Computed values

r²SCAN run on SrRhGe2 [Cmcm] finished: width of hyperbolic range = 0.00 eV, mean interband ε2 from 800 to 2500 nm = 29